{"formula": "Sc4V23FeGe24", "sg": "C2", "xc": "PBEsol", "conventional cell volume (Z = 2) [Å³]": 1520, "volume per atom [Å³]": 14.62}
{"formula": "NaIn(TeO3)2", "sg": "Pbca", "xc": "BLYP", "conventional cell volume (Z = 8) [Å³]": 1326, "volume per atom [Å³]": 16.58}
{"formula": "BaMnSb2", "sg": "I4/mmm, tetragonal", "xc": "r2SCAN+rVV10", "conventional cell volume [Å³]": 487.2, "number of atoms in the cell": 16}
{"formula": "Be2GeO4", "sg": "Pmn2_1, orthorhombic", "xc": "r²SCAN", "conventional cell volume [Å³]": 130.2, "number of atoms in the cell": 14, "volume per atom [Å³]": 9.300}